DFT results

Task: estimate the r2SCAN+rVV10, an upper bound result for Ag2InS2Cl (space group Cmc21).
Answer: polarization switching barrier 63.8 meV atom⁻¹